* orthorhombic Ni3Sc2Ge4 (Cmce): r2SCAN meta-GGA electric field gradient Vzz at Sc -2.05 ×10²¹ V/m², Sc quadrupolar asymmetry parameter ηQ 0.81, magnitude of the Sc quadrupole coupling constant 10.9 MHz, maximum scandium nuclear quadrupole resonance (NQR) frequency 2.17 MHz
* MnNi2Pd (P4/mmm): r2SCAN meta-GGA electric field gradient Vzz at Mn 1.00 ×10²¹ V/m², Mn quadrupolar asymmetry parameter ηQ 0.00, magnitude of the Mn quadrupole coupling constant 7.95 MHz, maximum manganese nuclear quadrupole resonance (NQR) frequency 2.39 MHz, electric field gradient Vzz at Ni -1.09 ×10²¹ V/m², Ni quadrupolar asymmetry parameter ηQ 0.83
* 3R-Ta2CS2 (R-3m): r²SCAN+rVV10 electric field gradient Vzz at S -1.69 ×10²¹ V/m², S quadrupolar asymmetry parameter ηQ 0.00, magnitude of the S quadrupole coupling constant 2.83 MHz, maximum sulfur nuclear quadrupole resonance (NQR) frequency 1.42 MHz
* monoclinic Zn3SeS2 (Cc): r2SCAN meta-GGA electric field gradient Vzz at Se -1.10 ×10²¹ V/m², Se quadrupolar asymmetry parameter ηQ 0.34
* orthorhombic InSrNaBr4 (Imma): r²SCAN+rVV10 electric field gradient Vzz at Na 0.48 ×10²¹ V/m², Na quadrupolar asymmetry parameter ηQ 0.58, magnitude of the Na quadrupole coupling constant 1.20 MHz, maximum sodium nuclear quadrupole resonance (NQR) frequency 0.635 MHz, electric field gradient Vzz at Sr 5.36 ×10²¹ V/m², Sr quadrupolar asymmetry parameter ηQ 0.95
* monoclinic GaCuCa2 (P21/m): r2SCAN meta-GGA electric field gradient Vzz at Cu -4.52 ×10²¹ V/m², Cu quadrupolar asymmetry parameter ηQ 0.13, magnitude of the Cu quadrupole coupling constant 24.0 MHz, maximum copper nuclear quadrupole resonance (NQR) frequency 12.1 MHz, electric field gradient Vzz at Ga 3.15 ×10²¹ V/m², Ga quadrupolar asymmetry parameter ηQ 0.04
* Mg2NiWO6 (R3): r²SCAN+U electric field gradient Vzz at Ni 0.127 ×10²¹ V/m², Ni quadrupolar asymmetry parameter ηQ 0.00, magnitude of the Ni quadrupole coupling constant 0.499 MHz, maximum nickel nuclear quadrupole resonance (NQR) frequency 0.249 MHz, electric field gradient Vzz at W 3.44 ×10²¹ V/m², W quadrupolar asymmetry parameter ηQ 0.00
* tetragonal Fe4ZrYSi4 (P4/mmm): r2SCAN meta-GGA electric field gradient Vzz at Y 0.21 ×10²¹ V/m², Y quadrupolar asymmetry parameter ηQ 0.00, electric field gradient Vzz at Zr -1.71 ×10²¹ V/m², Zr quadrupolar asymmetry parameter ηQ 0.00, magnitude of the Zr quadrupole coupling constant 7.26 MHz, maximum zirconium nuclear quadrupole resonance (NQR) frequency 2.18 MHz
* orthorhombic BeK2Po2 (Ibam): r²SCAN+rVV10 electric field gradient Vzz at K 0.84 ×10²¹ V/m², K quadrupolar asymmetry parameter ηQ 0.99, magnitude of the K quadrupole coupling constant 1.22 MHz, maximum potassium nuclear quadrupole resonance (NQR) frequency 0.703 MHz, electric field gradient Vzz at Be -0.025 ×10²¹ V/m², Be quadrupolar asymmetry parameter ηQ 0.82
* rhombohedral Ag4SrAs2 (R-3m): r2SCAN meta-GGA electric field gradient Vzz at Sr -0.89 ×10²¹ V/m², Sr quadrupolar asymmetry parameter ηQ 0.00, magnitude of the Sr quadrupole coupling constant 6.54 MHz, maximum strontium nuclear quadrupole resonance (NQR) frequency 1.09 MHz, electric field gradient Vzz at As 2.10 ×10²¹ V/m², As quadrupolar asymmetry parameter ηQ 0.00
* orthorhombic Ti2PbO5 (Pmmn): r2SCAN meta-GGA electric field gradient Vzz at Pb -13.1 ×10²¹ V/m², Pb quadrupolar asymmetry parameter ηQ 0.02, electric field gradient Vzz at Ti -1.87 ×10²¹ V/m², Ti quadrupolar asymmetry parameter ηQ 0.27, magnitude of the Ti quadrupole coupling constant 11.2 MHz, maximum titanium nuclear quadrupole resonance (NQR) frequency 2.37 MHz
* rhombohedral UAgSe3 (R-3): r²SCAN+rVV10 electric field gradient Vzz at Ag 0.76 ×10²¹ V/m², Ag quadrupolar asymmetry parameter ηQ 0.00, electric field gradient Vzz at Se -6.09 ×10²¹ V/m², Se quadrupolar asymmetry parameter ηQ 0.20
* CdHfGeO5 (C2/c): r2SCAN meta-GGA electric field gradient Vzz at Ge 2.98 ×10²¹ V/m², Ge quadrupolar asymmetry parameter ηQ 0.96, magnitude of the Ge quadrupole coupling constant 14.1 MHz, maximum germanium nuclear quadrupole resonance (NQR) frequency 2.17 MHz
* trigonal AuNi2Se3 (P-3m1): r2SCAN meta-GGA electric field gradient Vzz at Se 11.6 ×10²¹ V/m², Se quadrupolar asymmetry parameter ηQ 0.75
* hexagonal In6PtGe2 (P-62m): r2SCAN meta-GGA electric field gradient Vzz at Ge 2.65 ×10²¹ V/m², Ge quadrupolar asymmetry parameter ηQ 0.00, magnitude of the Ge quadrupole coupling constant 12.5 MHz, maximum germanium nuclear quadrupole resonance (NQR) frequency 2.09 MHz
* tetragonal IrRhSrAs2 (I-4m2): r2SCAN meta-GGA electric field gradient Vzz at As -4.36 ×10²¹ V/m², As quadrupolar asymmetry parameter ηQ 0.22, magnitude of the As quadrupole coupling constant 32.8 MHz, maximum arsenic nuclear quadrupole resonance (NQR) frequency 16.5 MHz